{"formula": "Sc6NbO12", "sg": "R-3", "xc": "r2SCAN", "square root of the per-axis mean-square displacement (MSD) of Sc at 0 K [angstrom]": 0.045, "square root of the per-axis mean-square displacement (MSD) of Nb at 0 K [angstrom]": 0.039, "square root of the per-axis mean-square displacement (MSD) of O at 0 K [angstrom]": 0.058}